Task: estimate the DFT (r2SCAN) result for AlVO4 in Cmcm (at 600 K).
Answer: lattice thermal conductivity (κl) along [100] 11 W m⁻¹ K⁻¹, b-axis lattice thermal conductivity 9.5 W m⁻¹ K⁻¹ and κph ∥ c 9.1 W m⁻¹ K⁻¹

Q: What does DFT (r2SCAN) give for β-Ga2O3 in C2/m (at 300 K)?
A: The lattice thermal conductivity (κl) along [100] is 14 W m⁻¹ K⁻¹, the b-axis lattice thermal conductivity is 22 W m⁻¹ K⁻¹ and the κph ∥ c is 16 W m⁻¹ K⁻¹.
Measurements on it find a thermal conductivity of 0.2 W/(cm K) (β).